* InSc2N3 (space group #71), -2.4% isotropic strain within the (001) plane: DFT-PBEsol ε(0) 38.7
* Li2BaGe2 (space group I4/mmm): DFT-r2SCAN theoretical density 4.24 g/cm^3, cohesive energy of the solid 3.09 eV per atom, N(E_F) 0.51 per eV per atom
* Sn5MgO6 (space group #99), +0.75% isotropic strain within the (001) plane: r2SCAN+D3(BJ) strain perpendicular to the (001) plane -0.665 %
* Be3Rb4P3Br (space group #187): a symmetry test for polarity (on r2SCAN+rVV10's structure) intrinsic ferroelectric switching field E_sw 0.0 MV/cm